* magnesium tungsten oxide (Mg4W2O9) (C2/c): harmonic phonons in HSE06 (with PBEsol+U's Born charges) ⟨ωph⟩ (HSE06) 386 cm-1, E_ZPE from HSE06 phonons 71.8 meV/atom, lowest phonon frequency at cell-doubling wavevectors (HSE06, negative if imaginary) 38 cm-1, highest phonon wavenumber from the HSE06 hybrid functional 866 cm-1, HSE06 rms displacement of Mg along one axis at 0 K 0.0503 angstrom, ⟨F⟩_Mg (HSE06) 159 N/m